First-principles data

V3CoNi2Si3 (space group Amm2) by DFT-r2SCAN → modulus of elasticity in shear 126 GPa, modulus of elasticity 310 GPa
dolomite-type SrSn(BO3)2 (space group R-3) by r2SCAN+rVV10 → modulus of elasticity in shear 53 GPa, modulus of elasticity 140 GPa
Magnéli phase V5O9 (space group P-1) by r2SCAN+U → modulus of elasticity in shear 92 GPa
ScPd2Zn (space group I4/mmm) by DFT-r2SCAN → modulus of elasticity in shear 52.1 GPa, modulus of elasticity 139 GPa, Poisson's ratio σ 0.33, ρ 8.60 g cm⁻³, K 140 GPa, A^U 1.2